HSE06 predicts that CdZn4SeTe4 (R3m) (+1.2% biaxial strain in the (10-10) plane) (remark: without LO-TO splitting) has a top zone-centre optical mode of 214 cm-1. SG4 predicts that FrRbS4 (C2/m) has a density of electronic states g(E) within roughly 0.4 eV on either side of the Fermi level of 0.526 states/eV per atom. r2SCAN+rVV10 predicts that Mg₅Te₄Se (P3m1) has an average volume per atom of 32 Å³ per atom. PBEsol predicts that Li₃Pt₂ (I4/mmm) has a bulk modulus B of 45 GPa. LDA predicts that GaCl₂Br (C2/m) has a lowest ω_opt(Γ) (< 0 if imaginary) of 31.40 cm-1. r2SCAN shifted to the HSE06 gap gives K₂OHBr (P2₁/m) an absorption threshold for vertical transitions at α = 1 μm⁻¹ of 5.30 eV, a calculated absorption edge offset above Eg of 0.12 eV, an absorption threshold for vertical transitions at α = 10 μm⁻¹ of 6.59 eV, an absorption coefficient at 589 nm from direct transitions of 0.00 per μm and a photovoltaic efficiency limit of a 0.5 μm film from direct optical transitions of 0.0 %. r2SCAN gives Ag2SiS3 (C2/c) a wavenumber of the most intense infrared band of 299 cm-1, a band strength A of the most intense IR absorption of 610 km/mol, a total IR intensity of 2342 km/mol and a highest polar longitudinal optical phonon frequency of 569 cm-1. r2SCAN predicts that CuRh₂V (Fm-3m) has a wavelength of the reflectance dip of 480 nm and a reflectivity at the dip wavelength of 68 %. r2SCAN gives CuPd₂MgH (P4/mmm) an electric field gradient Vzz at H of 0.24 ×10²¹ V/m², a quadrupole asymmetry parameter for hydrogen of 0.00, a magnitude of the H quadrupole coupling constant of 0.016 MHz and a highest NQR transition frequency for H of 0.012 MHz. r2SCAN+U gives Mn₃AgO₈ (C2/m) an Ag 4d partial density of states at the Fermi level per eV per Ag atom of 0.30, a Mn 3d partial density of states at the Fermi level per eV per Mn atom of 0.16 and an O 2p partial density of states at the Fermi level per eV per O atom of 0.13. PBEsol gives Zr₂YN₃ (I4/mmm) (-1% (001) biaxial strain) (remark: without LO-TO splitting) a top zone-centre optical mode of 510 cm-1. r2SCAN predicts that BiGd₃O₇ (P-1) has a u_rms(Gd) along a at 298 K of 0.066 Å, an RMS atomic displacement (Gd, b axis, 298 K) of 0.067 Å, an rms thermal displacement of Gd atoms parallel to c at 298 K of 0.072 Å, a u_rms(Bi) along a at 298 K of 0.053 Å, an RMS atomic displacement (Bi, b axis, 298 K) of 0.057 Å and an rms thermal displacement of Bi atoms parallel to c at 298 K of 0.057 Å. r2SCAN+rVV10 gives CaSr₂As₂ (Ibam) a formation enthalpy of -1.3 eV/atom. r2SCAN with HSE06 band edges gives Al on Si's site in Ca5Si2O8(CO3) (P21/c) (site 4e at 0.44 0.22 0.37) (remark: further charges may be stable) a zero-phonon line for electron capture in charge state 0 of 4.73 eV, an E_rel (e⁻ capture at q = 0) of 1.30 eV, an average vibrational quantum for electron capture by a centre of charge 0 of 64 meV, a Huang–Rhys factor (lower bound) for electron capture in the 0 charge state of 20.4, a classical barrier height Eb for radiationless electron capture at defect charge 0 of 2.25 eV and an Eem (radiative e⁻ capture, initial charge 0) of 3.43 eV. r2SCAN+rVV10 shifted to the HSE06 gap predicts that Bi₂Ba₆SbP (P2₁/c) has a calculated absorption edge offset above Eg of 0.14 eV, an absorption threshold for vertical transitions at α = 10 μm⁻¹ of 1.84 eV, an absorption coefficient at 589 nm from direct transitions of 25 per μm and a photovoltaic efficiency limit of a 0.5 μm film from direct optical transitions of 28.7 %. r2SCAN+rVV10 gives 1L PdSe₂ supported on TaS₂ an ideal work of separation (unrelaxed) of 0.316 J m⁻², an interface distance d of 3.01 Å, a work function Φ of the contact of 6.12 eV and a sheet-induced vacuum level shift of -0.583 eV. r2SCAN gives V₃Nb₂As₂ (C2/m) an average Nb Bader charge of 0.59 e, an average V Bader charge of 0.59 e and an average As Bader charge of -1.47 e. HSE06 predicts that BiFePbSrO₆ (F-43m) (remark: not the ground state) has a maximum local spin moment of 4.157 μ_B. r2SCAN predicts that AlY₃S₆ (Cmc2₁) has a C44 of 25.3 GPa, a C55 of 27.1 GPa and a C66 of 24.8 GPa. r2SCAN+rVV10 gives TiUK₂Te₄ (P2/m) a U local moment of 2.49 μ_B and a Ti local moment of 1.32 μ_B. PBEsol gives Sb₃AlN₃P (P3m1) (cell parameters taken from In₃AlN₃P) a lowest ω_opt(Γ) (< 0 if imaginary) of -74.78 cm-1. r2SCAN+rVV10 gives Cd₂NaRbCl₆ (C2/c) an electric field gradient Vzz at Rb of -3.29 ×10²¹ V/m², a quadrupole asymmetry parameter for rubidium of 0.65, a magnitude of the Rb quadrupole coupling constant of 10.6 MHz, a highest NQR transition frequency for Rb of 5.67 MHz, an electric field gradient Vzz at Na of -0.76 ×10²¹ V/m² and a quadrupole asymmetry parameter for sodium of 0.15. rev-vdW-DF2 gives Pt₃SSe₂Te₃ (P3m1) a formation enthalpy of -0.3 eV/atom. HSE06 gives Ga on Zn's site next to interstitial H in wurtzite ZnO (P63mc) (remark: shallow levels aren't counted) an only stable defect charge of 2 e. r2SCAN predicts that Ta2RuPdSn2 (I-42d) has a magnitude of the Ru quadrupole coupling constant of 12.8 MHz, a highest NQR transition frequency for Ru of 3.85 MHz, an electric field gradient Vzz at Sn of -3.73 ×10²¹ V/m² and a quadrupole asymmetry parameter for tin of 0.84. r2SCAN gives Ir₉Ti₂Sc (P4/mmm) a formation enthalpy of -0.7 eV/atom. r2SCAN gives RhSrGeH (P4/mmm) a majority-minus-minority spin polarisation of the current of 0.00 %, a minimum plasma frequency over all directions of 0.51 eV, a maximum directional plasma frequency ωp,max of 2.95 eV, a ρλ product of 41.1 10⁻¹⁶ Ω m², a ρ0λ along the optimal transport axis of 28.0 10⁻¹⁶ Ω m² and a product of bulk resistivity and mean free path along the least favourable axis of 631.6 10⁻¹⁶ Ω m². r2SCAN predicts that Au₄Pd₃Sc (Immm) has an electric field gradient Vzz at Sc of -0.89 ×10²¹ V/m², a quadrupole asymmetry parameter for scandium of 0.59, a magnitude of the Sc quadrupole coupling constant of 4.75 MHz and a highest NQR transition frequency for Sc of 0.979 MHz. r2SCAN+U predicts that NiCaO₃ (P6₃/mmc) has a distance to the convex hull of 82 meV per atom and a volumetric mass density of 4.47 g/cm3. LDA predicts that BeCd₃SeTe₃ (P3m1) has a hole effective mass (harmonic mean over directions) of 0.192 mₑ. r2SCAN predicts that TiGd₄O₄Se₄ (C2/m) has a mean Gd Bader volume of 15.7 Å³, a mean Ti Bader volume of 8.7 Å³, a mean O Bader volume of 12.2 Å³ and a mean Se Bader volume of 34.0 Å³. r2SCAN+rVV10 predicts that C₁₂H₁₂EuNaO₁₂ (C222₁) has a magnetization M of 0.2 Bohr magnetons per atom.